We ran rVV10 on C5H13Cl3N2Cd (space group P21) and found that its cell volume (48 atoms) is 543.1 Å³.
We ran OFR2 on RhAg2Zn4 (space group I4/mmm) and found that its cell volume V (14 atoms) is 219.9 Å³ and its volume per atom is 15.71 Å³.
When AgIn (space group R-3m) is calculated with PET-MAD-S 1.6 (machine-learned potential), the unit cell volume (hexagonal axes, 6 atoms) is 123.4 Å³.
When hexagonal-diamond Ge (space group P6_3/mmc) is calculated with BLYP, the cell volume (4 atoms) is 102.8 Å³.
When NiPtSi2 (space group Pmn2_1) is calculated with DFT (PBEsol), the cell volume V (8 atoms) is 107.5 Å³.
When LiIn (space group Fd-3m) is calculated with rev-vdW-DF2, the conventional cell volume (16 atoms) is 321.0 Å³ and the volume per atom is 20.06 Å³.
We ran GFN1-xTB (tight binding) on In2Ga2BAs5 (space group I-4m2) and found that its volume of the conventional unit cell (20 atoms) is 447.6 Å³ and its volume per atom is 22.38 Å³.
When HfIrIn5 (space group P4/mmm) is calculated with DFT (r2SCAN), the unit cell volume is 151.9 Å³, the number of formula units Z is 1 and the volume per atom is 21.70 Å³.
We ran DFT (r2SCAN) on PdSnSb2 (space group Cmmm) and found that its unit-cell volume is 197.4 Å³ and its number of atoms in the cell is 8.
We ran DFT (PBEsol) on YPt5 (space group P6/mmm) and found that its conventional cell volume is 106.2 Å³ and its number of atoms in the cell is 6.
When Ir3TeSe5 (space group Cm) is calculated with PET-OMat-S (machine-learned potential), the conventional cell volume (Z = 2) is 375.9 Å³.
We ran DFT (r2SCAN) on LiAgAl2Te4 (space group I-4) and found that its unit cell volume (16 atoms) is 486.3 Å³.
We ran rev-vdW-DF2 on rock-salt PbSe (space group Fm-3m) and found that its volume of the unit cell (Z = 4) is 234.8 Å³.
When CaMg28CoCr2O32 (space group Fmm2) is calculated with hybrid DFT (HSE06), the unit-cell volume (256 atoms) is 2429 Å³.
We ran DFT (r2SCAN) on Rh2CoGa (space group P4/mmm) and found that its cell volume V is 52.64 Å³ and its number of formula units Z is 1.
When V2RhPt (space group P4/mmm) is calculated with DFT (PBEsol), the cell volume V is 53.87 Å³ and the number of formula units Z is 1.
We ran DFT (r2SCAN) on FeGe (space group P4/mmm) and found that its cell volume V is 25.30 Å³, its number of formula units Z is 1 and its volume per atom is 12.65 Å³.
We ran DFT (r2SCAN) on LaCo2Se2 (space group I4/mmm) and found that its unit cell volume (Z = 2) is 178.5 Å³.
When La3YO6 (space group Pm) is calculated with BLYP, the unit cell volume is 167.9 Å³, the number of atoms in the cell is 10 and the volume per atom is 16.79 Å³.
We ran RPBE on rock-salt AlP (space group Fm-3m) and found that its volume of the unit cell is 132.9 Å³ and its number of formula units Z is 4.
We ran PW91 on HgLi3 (space group Fm-3m) and found that its unit cell volume (16 atoms) is 266.6 Å³.
We ran SCAN on Ti6In2O (space group Fm-3m) and found that its cell volume V (36 atoms) is 574.1 Å³ and its volume per atom is 15.95 Å³.
We ran r²SCAN+rVV10 on Cs3InSe3 (space group C2/m) and found that its volume of the unit cell (Z = 4) is 1138 Å³.
When ordered Hf0.5Zr0.5H2 (space group Fd-3m) is calculated with DFT (r2SCAN), the cell volume is 857.6 Å³, the number of atoms in the cell is 96 and the volume per atom is 8.934 Å³.